Calculated properties

- WTa2N3 [#187]: PET-OMat-S (machine-learned potential) unit-cell volume (6 atoms) 64.71 Å³
- CsPS3 [#71]: SevenNet-0 (machine-learned potential) volume of the conventional unit cell (Z = 4) 692.1 Å³
- Mg2ScPb [P4/mmm]: r2SCAN+SOC volume of the conventional unit cell 89.52 Å³, number of formula units Z 1
- Ti2NiSi3 [#21]: DFT-PBE cell volume V 334.1 Å³, number of formula units Z 4
- Pd2SeS3 [#164]: r2SCAN+D3(BJ) volume of the unit cell (12 atoms) 215.7 Å³
- MnIrO4 [I41md]: DFT-r2SCAN volume of the unit cell 238.6 Å³, number of formula units Z 4
- Ga14TcSiN16 [#8]: DFT-r2SCAN unit cell volume 732.8 Å³, number of atoms in the cell 64
- Zr2Fe3Ni4 [C2/m]: DFT-r2SCAN volume of the unit cell 239.2 Å³, number of formula units Z 2
- CoGa2Al6 [Immm]: DFT-PBEsol volume of the unit cell 304.6 Å³, number of atoms in the cell 18, volume per atom 16.92 Å³
- ScCu2InO4 [C2/m]: DFT-PBEsol unit cell volume (16 atoms) 210.6 Å³
- K4GaB3C4 [#44]: DFT-HSE06 unit cell volume 314.8 Å³, number of atoms in the cell 24, volume per atom 13.12 Å³
- Fe8Co5B2 [#141]: DFT-r2SCAN cell volume V 637.2 Å³, number of atoms in the cell 60